DFT results

With r2SCAN, we obtain for melt-quenched amorphous Co62B13P25 (remark: a learned potential made the glass; this method failed its lab check) a vibrational thermal conductivity κ_vib (300 K) of 0.75 W/(m·K).
Calculations on melt-quenched amorphous Ni78B22 with r2SCAN (remark: a learned potential made the glass; this method failed its lab check) yield a vibrational thermal conductivity κ_vib (300 K) of 0.99 W/(m·K).